{"formula": "Sc3Se2S", "sg": "Immm, #71", "xc": "DFT (r2SCAN)", "dν/dP of the highest-wavenumber mode [cm-1/GPa]": 5.2, "mode Grüneisen parameter γ(ω_max)": 1.28, "lowest Grüneisen parameter among modes from 50 cm-1 upward": -0.3, "volumetric elastic modulus [GPa]": 89}